First-principles data

r²SCAN gives PtHg4 [Im-3m] an interband ε2 (3 eV) of 8.7 and an interband ε2 (5 eV) of 6.3.
r²SCAN gives Nb4As3 [Cmcm] an interband ε2 (0.5 eV) of 82, an interband ε2 (0.75 eV) of 51, an interband ε2 (1 eV) of 48, an interband ε2 (1.25 eV) of 32, an interband ε2 (1.5 eV) of 28 and an interband ε2 (2 eV) of 21.
r2SCAN+rVV10 predicts that La₆BiAs₂Se₃ [C2/m, #12] has an interband ε2 (3 eV) of 6.2 and an interband ε2 (5 eV) of 7.7.
r²SCAN predicts that TaNbAuZn [Cmm2] has an interband ε2 (0.5 eV) of 64, an interband ε2 (0.75 eV) of 66, an interband ε2 (1 eV) of 54, an interband ε2 (1.25 eV) of 44, an interband ε2 (1.5 eV) of 30 and an interband ε2 (2 eV) of 22.
r²SCAN gives SrTiGe3 [P63/mmc] an interband ε2 (3 eV) of 18 and an interband ε2 (5 eV) of 7.2.
r²SCAN gives TaWAl₂ [Pm, #6] an interband ε2 (0.5 eV) of 19, an interband ε2 (0.75 eV) of 29, an interband ε2 (1 eV) of 25, an interband ε2 (1.25 eV) of 27, an interband ε2 (1.5 eV) of 28 and an interband ε2 (2 eV) of 24.
r²SCAN predicts that Mg₃ZrPt₄ [Pmma, #51] has an interband ε2 (3 eV) of 12 and an interband ε2 (5 eV) of 6.9.
r²SCAN gives In₃Ga₈Sn [P3m1, #156] an interband ε2 (3 eV) of 4.3 and an interband ε2 (5 eV) of 1.0.
r²SCAN predicts that AuSb [P6₃/mmc, #194] has an interband ε2 (0.5 eV) of 40, an interband ε2 (0.75 eV) of 40, an interband ε2 (1 eV) of 23, an interband ε2 (1.25 eV) of 16, an interband ε2 (1.5 eV) of 17 and an interband ε2 (2 eV) of 17.
r²SCAN predicts that MgPt₄Al₃ [Pmma, #51] has an interband ε2 (0.5 eV) of 46, an interband ε2 (0.75 eV) of 54, an interband ε2 (1 eV) of 51, an interband ε2 (1.25 eV) of 24, an interband ε2 (1.5 eV) of 19 and an interband ε2 (2 eV) of 13.
r²SCAN gives V4CrFe [P4/mmm] an interband ε2 (3 eV) of 26 and an interband ε2 (5 eV) of 9.3.
r²SCAN predicts that LaZnGa [P6₃/mmc, #194] has an interband ε2 (3 eV) of 9.2 and an interband ε2 (5 eV) of 11.
r²SCAN gives NbSn₂ [Fddd, #70] an interband ε2 (3 eV) of 19 and an interband ε2 (5 eV) of 15.
r²SCAN predicts that NiCu₂Au [I4̄m2, #119] has an interband ε2 (3 eV) of 11 and an interband ε2 (5 eV) of 5.2.
r2SCAN+rVV10 gives ordered Ba₀.₅Sr₀.₅Bi₂ [Pm, #6] an interband ε2 (0.5 eV) of 19, an interband ε2 (0.75 eV) of 20, an interband ε2 (1 eV) of 19, an interband ε2 (1.25 eV) of 25, an interband ε2 (1.5 eV) of 23 and an interband ε2 (2 eV) of 22.
r²SCAN predicts that NiRhPtSn [F-43m] has an interband ε2 (0.5 eV) of 55, an interband ε2 (0.75 eV) of 40, an interband ε2 (1 eV) of 28, an interband ε2 (1.25 eV) of 23, an interband ε2 (1.5 eV) of 16 and an interband ε2 (2 eV) of 18.
r²SCAN predicts that Sc₃CuGa₂ [P3̄m1, #164] has an interband ε2 (3 eV) of 14 and an interband ε2 (5 eV) of 9.2.
r²SCAN predicts that KCu₄As₂ [R3̄m, #166] has an interband ε2 (0.5 eV) of 12, an interband ε2 (0.75 eV) of 10, an interband ε2 (1 eV) of 5.3, an interband ε2 (1.25 eV) of 3.0, an interband ε2 (1.5 eV) of 2.1 and an interband ε2 (2 eV) of 8.0.
r²SCAN predicts that Ba₂Ag₃Zn₄Sn [P4̄m2, #115] has an interband ε2 (3 eV) of 6.3 and an interband ε2 (5 eV) of 4.5.
r²SCAN gives YUPt6 [P4/mmm] an interband ε2 (3 eV) of 26 and an interband ε2 (5 eV) of 13.
r²SCAN predicts that CaCu₂In₉ [I4₁/amd, #141] has an interband ε2 (0.5 eV) of 161, an interband ε2 (0.75 eV) of 116, an interband ε2 (1 eV) of 91, an interband ε2 (1.25 eV) of 67, an interband ε2 (1.5 eV) of 47 and an interband ε2 (2 eV) of 25.
r²SCAN gives Mg₃Zr₂NbN₆ [C2/m, #12] an interband ε2 (0.5 eV) of 3.7, an interband ε2 (0.75 eV) of 1.5, an interband ε2 (1 eV) of 2.0, an interband ε2 (1.25 eV) of 0.80, an interband ε2 (1.5 eV) of 0.51 and an interband ε2 (2 eV) of 0.31.
r²SCAN predicts that Mg₂NiRuSb₂ [Ibam, #72] has an interband ε2 (3 eV) of 11 and an interband ε2 (5 eV) of 7.2.
r²SCAN gives Fe₂PtCu [I4/mmm, #139] an interband ε2 (0.5 eV) of 53, an interband ε2 (0.75 eV) of 43, an interband ε2 (1 eV) of 34, an interband ε2 (1.25 eV) of 24, an interband ε2 (1.5 eV) of 22 and an interband ε2 (2 eV) of 20.
r²SCAN gives Ti₂Au₂In [P4/mbm, #127] an interband ε2 (0.5 eV) of 53, an interband ε2 (0.75 eV) of 47, an interband ε2 (1 eV) of 44, an interband ε2 (1.25 eV) of 36, an interband ε2 (1.5 eV) of 31 and an interband ε2 (2 eV) of 25.
r²SCAN gives Ba₃Pd₃Zn₂ [Cmcm, #63] an interband ε2 (3 eV) of 11 and an interband ε2 (5 eV) of 3.4.